Calculated properties

| formula | symmetry | case | experiment | functional | remark | result |
|---|---|---|---|---|---|---|
| Al4Cu3La2Pt | P-4m2 | - | - | r2SCAN meta-GGA | - | ωp 4.25 eV; Fermi-surface rms average of vF 4.40 ×10⁵ m/s; λ × ρ0 12.8 ×10⁻¹⁶ Ω m²; lowest free-carrier plasma energy 3.22 eV; largest principal plasma frequency 4.69 eV; resistivity × MFP along the best axis 10.7 ×10⁻¹⁶ Ω m² |
| InSiTe3 | C2/m | substitutional As impurity at the Te site (AsTe), 8j position, fractional coordinates 0.24, 0.17, 0.74, at the defect's most favourable allowed chemical potentials | - | r²SCAN+rVV10 with HSE06 band edges | - | defect formation energy at the valence band maximum (q = +1) 1.01 eV; defect formation energy at the valence band maximum (q = 0) 1.35 eV; defect formation energy at the valence band maximum (q = -1) 1.40 eV |
| h-BN-type OZn | P6_3/mmc | - | OZn (wurtzite, P63mc): refractive index = 2 (single crystal, at 600 nm, in the basal plane), refractive index = 2.0147 (single crystal, at 632.8 nm, along c) | r²SCAN shifted to the HSE06 gap | - | ordinary refractive index at 589 nm 2.03; n (E ∥ c, λ = 589 nm) 2.02 |
| Br2ClSi | C2/m | - | - | GW (G₀W₀@HSE06) | - | theoretical bandgap energy 7.30 eV |
| BaO8Si3Zn | P-1 | - | - | r2SCAN meta-GGA | - | average QTAIM charge of Ba 1.69 e; average QTAIM charge of Zn 1.38 e; average QTAIM charge of Si 3.33 e; average QTAIM charge of O -1.63 e |
| Cu2HgO4 | I4_1/a | - | - | HSE06 + spin-orbit coupling | - | ni(900 K) 3.5e+16 cm^-3 |
| Al2Bi2O7Sr | R32 | substitutional Si impurity at the Bi site (SiBi), substitution level 1/8 | - | SevenNet-0 (machine-learned potential) | - | substitutional energy -3.17 eV |
| GaGeNSr2 | P2_1/m | - | - | r2SCAN meta-GGA | - | per-axis rms displacement of Sr atoms from equilibrium at 298 K 0.094 Å; per-axis rms displacement of Ga atoms from equilibrium at 298 K 0.089 Å; per-axis rms displacement of Ge atoms from equilibrium at 298 K 0.096 Å; per-axis rms displacement of N atoms from equilibrium at 298 K 0.098 Å |
| Cu2Sb-type AlGeMn | - | uniaxial [001] strain of +1% | - | SevenNet-0 (machine-learned potential) | without LO-TO splitting | top zone-centre optical mode 296 cm^-1 |
| InGa2Sb3As6 | P3m1 | - | - | DFT (PBEsol) | - | DOS within ~0.4 eV of EF 0.332 states/eV per atom |
| Ag2CuO4Ru | P2/m | lattice parameters set to FeAg2CuO4 values | - | r2SCAN meta-GGA | - | DOS within ~0.2 eV of EF 0.371 states/eV per atom; spin polarisation in the vicinity of the Fermi level -5.41 %; largest single-site spin moment (m_max) 1.300 Bohr magnetons |
| BiIMgSr | R-3m | - | - | DFT-LDA | doubtful | average electron effective mass 0.34 m_0 |